Formula	Space group	Theory	Result
Mg3Pb2HgS6	P3m1	GGA-PBEsol	unit-cell volume 318.1 Å³; number of formula units Z 1; volume per atom 26.51 Å³
Mg2Pt9Ni	P4/mmm	r2SCAN+rVV10	unit-cell volume 175.9 Å³; number of atoms in the cell 12; volume per atom 14.66 Å³
Lu4S5O	C2	MACE-MPA-0+D3(BJ) (machine-learned potential)	unit-cell volume 420.8 Å³; number of atoms in the cell 20
HfTa4Nb5	P4/mmm	GGA-PBEsol	unit-cell volume 179.5 Å³; number of atoms in the cell 10
BaOsCl6	R-3m	r2SCAN+rVV10	unit-cell volume (hexagonal axes) 605.0 Å³; number of atoms in the cell 24
TiSiO4	Cmmm	GGA-PBE	unit-cell volume (12 atoms) 112.2 Å³
Sc2VMoC4	P-6m2	r²SCAN	unit-cell volume (8 atoms) 86.96 Å³
Y2PtZn	Amm2	r²SCAN	unit-cell volume (Z = 2) 181.4 Å³
TiNi3SiGe	P-6m2	r²SCAN	unit-cell volume 74.64 Å³; number of atoms in the cell 6
LuOsH5	Cmcm	r²SCAN	unit-cell volume 232.4 Å³; number of formula units Z 4
NaScP2S6	Fdd2	r²SCAN	unit-cell volume 2030 Å³; number of atoms in the cell 80
Ba3ZnTa2O9	P-3m1	MACE-MPA-0 (machine-learned potential)	unit-cell volume (15 atoms) 213.8 Å³; volume per atom 14.25 Å³
tetradymite-type Sb2SeTe2	-	DFT-LDA	unit-cell volume (hexagonal axes, 15 atoms) 430.8 Å³
IrInO4	P21/c	r²SCAN	unit-cell volume (12 atoms) 140.6 Å³; volume per atom 11.71 Å³
Ca2MgMn2O8·2H2O	P-1	r2SCAN+U	unit-cell volume (Z = 1) 196.1 Å³; volume per atom 10.32 Å³
ordered Ba0.5Sr0.5Zr0.5Ti0.5O3	F-43m	GGA-PBE	unit-cell volume 547.0 Å³; number of atoms in the cell 40
RbSbF6	C2/m	GGA-PBE	unit-cell volume 430.1 Å³; number of atoms in the cell 16
HgSiO2	Fd-3m	r²SCAN	unit-cell volume (32 atoms) 435.5 Å³; volume per atom 13.61 Å³
CO2	P3121	SevenNet-l3i5+D3(BJ) (machine-learned potential)	unit-cell volume (9 atoms) 67.64 Å³; volume per atom 7.516 Å³
SnSe2	Fd-3m	r²SCAN	unit-cell volume (48 atoms) 1308 Å³; volume per atom 27.25 Å³
Zr6Si	C2/m	r²SCAN	unit-cell volume 2426 Å³; number of atoms in the cell 112
BiSbSe2Te	R3m	PET-OMat-S+D3(BJ) (machine-learned potential)	unit-cell volume (hexagonal axes) 435.0 Å³; number of atoms in the cell 15
B2 RuSi	-	GGA-PBEsol	unit-cell volume (2 atoms) 24.64 Å³
Zn2MnTe3	Cmc21	r²SCAN	unit-cell volume (Z = 4) 709.9 Å³; volume per atom 29.58 Å³
TaRe2Rh3	P2/c	r²SCAN	unit-cell volume 174.5 Å³; number of formula units Z 2
Sc11Ir4In9	Cmmm	r2SCAN+rVV10	unit-cell volume (Z = 2) 980.6 Å³
HfTi2HgC2Bi	R3m	r²SCAN	unit-cell volume (hexagonal axes) 344.0 Å³; number of atoms in the cell 21
PbZnSSe	P4/mmm	r²SCAN	unit-cell volume (4 atoms) 93.59 Å³
MgHg7Te8	I-42m	GGA-PBEsol	unit-cell volume 1103 Å³; number of formula units Z 2
ScCu2Zn2Ga	Cmmm	r²SCAN	unit-cell volume (12 atoms) 178.0 Å³
In4AlAsSb4	R3m	GGA-PBEsol	unit-cell volume (hexagonal axes, 30 atoms) 965.8 Å³; volume per atom 32.19 Å³
Hg2SeTe	P3m1	Stillinger-Weber (force field)	unit-cell volume 370.0 Å³; number of formula units Z 3